Computed values

Formula; Space group; Theory; Result
RbF; Cmcm; r²SCAN+rVV10; "cell volume V 161.3 Å³; number of formula units Z 4"
Cs2CAs2; C2/m; PET-OMAD-S (machine-learned potential); "conventional cell volume 384.1 Å³; number of formula units Z 2"
InAgO; Pma2; rev-vdW-DF2; "unit-cell volume 229.3 Å³; number of formula units Z 4; volume per atom 19.11 Å³"
Cu2SnSe2S; Cc; r²SCAN+rVV10; "conventional cell volume 523.7 Å³; number of formula units Z 4"
GaBSi4As2; I-4; PBEsol; "volume of the unit cell 298.4 Å³; number of atoms in the cell 16"
TlAsF6; R-3m; PBE; unit-cell volume (hexagonal axes, Z = 3) 417.1 Å³
NbGeO4; P2/c; MACE-MPA-0 (machine-learned potential); "unit cell volume 132.2 Å³; number of formula units Z 2"
SmAgGa3; I-4m2; MACE-MPA-0 (machine-learned potential); "conventional cell volume 199.0 Å³; number of atoms in the cell 10; volume per atom 19.90 Å³"
Ca3ZnO; Pm-3m; r²SCAN; "unit cell volume 110.8 Å³; number of formula units Z 1; volume per atom 22.16 Å³"
D022 TaAl3; -; r²SCAN; "volume of the conventional unit cell 125.4 Å³; number of formula units Z 2; volume per atom 15.67 Å³"
K2BaMgPt; P4/nmm; r²SCAN; "cell volume 467.5 Å³; number of atoms in the cell 10"
Te; C2; PBEsol+D3(BJ); "unit cell volume 181.2 Å³; number of atoms in the cell 6"
SrMgGa2; Fm-3m; MACE-MPA-0 (machine-learned potential); "unit cell volume (16 atoms) 378.3 Å³; volume per atom 23.64 Å³"
W2Ru2CoPdSi6; Fmm2; PBEsol; "unit cell volume 727.8 Å³; number of atoms in the cell 48"
Ba2YbI6; P-62m; r²SCAN+rVV10; cell volume V (Z = 1) 343.4 Å³
CoPdNi3; R3m; MACE-MPA-0 (machine-learned potential); unit cell volume (hexagonal axes, 15 atoms) 180.8 Å³
TlPb2F5; Cmcm; r²SCAN; volume of the unit cell (32 atoms) 587.2 Å³
Ta2NbGe3Si3; C2; PBEsol; unit-cell volume (18 atoms) 271.8 Å³
ordered Cd0.125Zn0.875O; Amm2; PBEsol; unit cell volume (32 atoms) 391.1 Å³
Cs2MoTlF6; Fm-3m; MACE-MPA-0 (machine-learned potential); unit cell volume (Z = 4) 908.4 Å³
B2 LuAu; Pm-3m; SCAN; "unit cell volume 41.66 Å³; number of formula units Z 1; volume per atom 20.83 Å³"
Cs2CaVBr6; R-3m; r²SCAN+U+rVV10; conventional cell volume (hexagonal axes, 60 atoms) 2003 Å³
La2NiO4; Immm; r²SCAN+U; volume of the unit cell (14 atoms) 203.0 Å³
half-Heusler TaFeSb; -; WC; "cell volume V (Z = 4) 204.9 Å³; volume per atom 17.08 Å³"
EuZn; P4/mmm; PBEsol; volume of the conventional unit cell (2 atoms) 48.59 Å³
Sr2MnFeO6; Fm-3m; r²SCAN+U; unit cell volume (40 atoms) 455.6 Å³
Pd2InGa; P4/mmm; r²SCAN; "unit cell volume 64.00 Å³; number of atoms in the cell 4"
MgCd2Se2Te; Imm2; PET-OMAD-S (machine-learned potential); cell volume (Z = 2) 354.5 Å³
La7Ti8Sb8AsO48; P3; HSE06; "unit cell volume 975.6 Å³; number of atoms in the cell 72; volume per atom 13.55 Å³"
Li4MnHfO6; C2; r²SCAN+U; unit cell volume (Z = 2) 221.3 Å³
wurtzite AlSb; -; PET-MAD-S 1.6 (machine-learned potential); "volume of the unit cell (4 atoms) 118.2 Å³; volume per atom 29.55 Å³"
rutile HfO2; P42/mnm; PW91; unit cell volume (6 atoms) 76.85 Å³